At the DFT-r2SCAN level, Mg2Pt2RhSc5 in P4/mbm shows a nearest-neighbour Sc–Pt distance of 2.67 Å, a nearest-neighbour Sc–Rh distance of 2.80 Å and a nearest-neighbour Mg–Pt distance of 2.98 Å.